Within OFR2, CaLaMg$_2$ (space group Fm$\bar{3}$m, #225) is found to have a volume of the conventional unit cell of 485.8 Å³ and a number of formula units Z of 4.
Within r2SCAN-L, orthorhombic tungsten telluride is found to have a volume of the conventional unit cell (12 atoms) of 336.1 Å³.
MoS$_3$TaTe (space group P3m1, #156) was studied in HSE06+D3(BJ), where its volume of the conventional unit cell (6 atoms) equals 112.9 Å³.
Within r2SCAN, AuBaInMg$_2$ (space group I4mm, #107) is found to have a volume of the conventional unit cell of 276.1 Å³ and a number of formula units Z of 2.
Within SevenNet-0 (machine-learned potential), titania (space group P6$_2$22, #180) is found to have a volume of the conventional unit cell (Z = 3) of 181.3 Å³.
Within HSE06, AlCuS$_4$Zn$_2$ (space group I$\bar{4}$, #82) is found to have a volume of the conventional unit cell (16 atoms) of 308.8 Å³.
AlSb3S2Se4 (space group Cm) was studied in r2SCAN, where its volume of the conventional unit cell equals 760.8 Å³, its number of atoms in the cell equals 20 and its volume per atom equals 38.04 Å³.
Within r2SCAN, bismuth tribromide (space group R$\bar{3}$c, #167) is found to have a volume of the conventional unit cell (hexagonal axes) of 829.4 Å³ and a number of formula units Z of 6.
Within r2SCAN, AlCo$_3$Hf$_2$ (space group R$\bar{3}$m, #166) is found to have a volume of the conventional unit cell (hexagonal axes) of 255.4 Å³ and a number of formula units Z of 3.
Within r2SCAN+rVV10, K$_2$NbTaTe$_4$ (space group P$\bar{6}$m2, #187) is found to have a volume of the conventional unit cell of 222.2 Å³ and a number of atoms in the cell of 8.
AlMnW$_8$ (space group P4/m, #83) was studied in r2SCAN, where its volume of the conventional unit cell equals 155.9 Å³, its number of formula units Z equals 1 and its volume per atom equals 15.59 Å³.
Within r2SCAN, CrN$_5$Ti$_2$Zr$_2$ (space group I4mm, #107) (remark: not the ground state) is found to have a volume of the conventional unit cell (20 atoms) of 212.0 Å³.
Ta$_6$TiW (space group R$\bar{3}$m, #166) was studied in r2SCAN+rVV10, where its volume of the conventional unit cell (hexagonal axes) equals 416.9 Å³ and its number of atoms in the cell equals 24.
AuMg$_2$PtSb$_2$ (space group P$\bar{4}$m2, #115) was studied in LDA, where its volume of the conventional unit cell equals 125.1 Å³ and its number of formula units Z equals 1.
YAuH2O4 (space group Pm) was studied in SevenNet-0 (machine-learned potential), where its volume of the conventional unit cell equals 90.20 Å³, its number of atoms in the cell equals 8 and its volume per atom equals 11.27 Å³.
Pt10GaAlP2 (space group Pmmm) was studied in SevenNet-0 (machine-learned potential), where its volume of the conventional unit cell equals 215.8 Å³ and its number of formula units Z equals 1.